r2SCAN gives orthorhombic Cd2STe (Pmn21, #31) (at 0.5 gigapascals) a volume per atom of 29.6 Å³ per atom.

r2SCAN predicts that the (01-11) surface of Mg2Rh3Bi (P-3m1) has a surface energy of 1.33 J/m2.

r2SCAN predicts that Fe10Al6B (P-31m) has a mean net atomic charge of Fe from Bader analysis of -0.73 e, a mean net atomic charge of Al from Bader analysis of 1.36 e and a mean net atomic charge of B from Bader analysis of -0.85 e.

r2SCAN predicts that trigonal NbSc2C2N (P-3m1, #164) has a net spin moment of 0.00 Bohr magnetons per atom.

r2SCAN gives the 155Gd Mössbauer spectrum of triclinic gadolinium lutetium oxide (Gd3Lu5O12) (P1, #1) an average Mössbauer isomer shift (IS) referenced to a source in a matrix of SmPd3 of 0.47 mm/s.

HSE06+SOC gives CB electrons in monoclinic scandium oxyfluoride a thermoelectric power at 600 K and a carrier density of 1e+18 cm⁻³ of -808 μV K⁻¹, a thermoelectric power at 600 K and a carrier density of 1e+19 cm⁻³ of -610 μV K⁻¹, a thermoelectric power at 600 K and a carrier density of 1e+20 cm⁻³ of -413 μV K⁻¹ and a thermoelectric power at 600 K and a carrier density of 1e+21 cm⁻³ of -225 μV K⁻¹.

r2SCAN predicts that orthorhombic intermetallic CaRuGa2 (Cmcm, #63) has a nearest-neighbour bond length d(Ru–Ga) of 2.53 angstrom and a nearest-neighbour bond length d(Ca–Ru) of 2.98 angstrom.

r²SCAN+rVV10 shifted to the HSE06 gap predicts that monoclinic sodium thallium silver chloride (Na2Tl3AgCl6) (C2/m, #12) has a refractive index extrapolated to infinite wavelength of 1.97, an optical dielectric constant of 3.89, a refractive index at 589 nm of 2.04, a zero-frequency electronic birefringence Δn(0) of 0.057, a Δn at 589 nm of 0.067 and an Abbe coefficient of 20.

r2SCAN gives Co2MoAl (P4/mmm) a Mo NQCC (absolute value) of 1.48 MHz, a highest Mo NQR frequency of 0.445 MHz, a principal EFG component Vzz at the Al site of -0.12 ×10²¹ V/m², an Al-site field-gradient asymmetry parameter of 0.00, an Al NQCC (absolute value) of 0.424 MHz and a highest Al NQR frequency of 0.127 MHz.

r²SCAN+rVV10 predicts that triclinic iridium tungsten selenide (IrWSe5) (P-1, #2) has a volume per atom of 20.9 Å³ per atom.

the study of a defect in HSE06 (with r²SCAN's lattice and size correction) gives a hydrogen interstitial in orthorhombic cadmium beryllium telluride (CdBe4Te5) (Pmn21, #31) an EC − ED (HSE06) of 1.43 eV, a defect acceptor ionization energy EA − EV calculated with HSE06 of 0.39 eV, a HSE06-calculated depth ΔE of the deepest defect level from the closer of Ec and Ev of 0.39 eV and a HSE06 defect formation energy of interstitial hydrogen in the +1 charge state (Fermi level at the VBM, H2 gas reservoir) of 1.58 eV.

r2SCAN gives triclinic RuBaO4Cl (P-1, #2) an effective electron mass at 3° to the a direction of 3.7 m_0, an effective mass of electrons at an angle of 21° to [01−1] of 7.9 m_0 and an effective mass of electrons at an angle of 22° to [1−1−1] of 28 m_0.

r2SCAN predicts that tetragonal intermetallic NbVW4 (P4/mmm, #123) has an intensity reflection coefficient at 450 nm of 55 %, an intensity reflection coefficient at 550 nm of 55 %, an intensity reflection coefficient at 633 nm of 57 % and an intensity reflection coefficient at 650 nm of 58 %.

HSE06 predicts that cubic francium lithium cerium bromide (Fr2LiCeBr6) (Fm-3m, #225) has a maximum absolute site-projected moment within Ce spheres of 0.99 μ_B.

r2SCAN gives cubic intermetallic BaSrPdAg (F-43m, #216) a nearest-neighbour bond length d(Ba–Ag) of 3.37 angstrom, a nearest-neighbour bond length d(Ba–Pd) of 3.37 angstrom and a nearest-neighbour bond length d(Sr–Pd) of 3.37 angstrom.

r2SCAN predicts that monoclinic ZrK2Ge2O7 (C2/c, #15) has a Fröhlich polaron constant α of conduction electrons of 2.63, an electron polaron binding energy of 158 meV, an effective mass of the electron polaron of 0.86 m_0, a Fröhlich coupling constant α for holes of 8.01 and an average longitudinal optical (LO) phonon energy of 58 meV.